Compound & Space group & Method & Result \\
\hline
PtCuAu & Cmcm, #63 & r²SCAN & interband ε2 (0.5 eV) 58; interband ε2 (0.75 eV) 27; interband ε2 (1 eV) 28; interband ε2 (1.25 eV) 26; interband ε2 (1.5 eV) 22; interband ε2 (2 eV) 19 \\
ScCuSn & P6$_3$mc, #186 & r²SCAN & interband ε2 (3 eV) 13; interband ε2 (5 eV) 11 \\
Ag2Au3Zn6 & Cmmm & r²SCAN & interband ε2 (3 eV) 9.3; interband ε2 (5 eV) 3.5 \\
Hf2CuSi4 & Cmcm & r²SCAN & interband ε2 (3 eV) 18; interband ε2 (5 eV) 14 \\
GdNiBC & P4/nmm & r²SCAN & interband ε2 (3 eV) 10; interband ε2 (5 eV) 5.8 \\
Sc3Hf3TiN8 & R-3m & r²SCAN & interband ε2 (3 eV) 9.5; interband ε2 (5 eV) 6.5 \\
Hf3Ni2Cu4 & P-62m & r²SCAN & interband ε2 (0.5 eV) 111; interband ε2 (0.75 eV) 70; interband ε2 (1 eV) 38; interband ε2 (1.25 eV) 32; interband ε2 (1.5 eV) 18; interband ε2 (2 eV) 15 \\
WC-type CrC & P-6m2 & r²SCAN & interband ε2 (0.5 eV) 7.8; interband ε2 (0.75 eV) 16; interband ε2 (1 eV) 26; interband ε2 (1.25 eV) 27; interband ε2 (1.5 eV) 28; interband ε2 (2 eV) 36 \\
Hf$_2$MoIr & P4/mmm, #123 & r²SCAN & interband ε2 (3 eV) 21; interband ε2 (5 eV) 11 \\
La$_5$GaTe$_4$ & I4/m, #87 & r2SCAN+rVV10 & interband ε2 (3 eV) 4.4; interband ε2 (5 eV) 7.8 \\
Y2RhAu & P4/mmm & r²SCAN & interband ε2 (3 eV) 7.3; interband ε2 (5 eV) 9.3 \\
LaTiP2 & R-3m, no. 166 & r²SCAN & interband ε2 (3 eV) 12; interband ε2 (5 eV) 8.8 \\
HfPd5 & C2/m & r²SCAN & interband ε2 (3 eV) 18; interband ε2 (5 eV) 8.5 \\
YPt$_3$P & P4mm, #99 & r²SCAN & interband ε2 (3 eV) 12; interband ε2 (5 eV) 7.2 \\
CsCl-type LaTl & - & r²SCAN & interband ε2 (3 eV) 7.7; interband ε2 (5 eV) 10 \\
Fe$_3$Co & Imma, #74 & r²SCAN & interband ε2 (3 eV) 17; interband ε2 (5 eV) 5.6 \\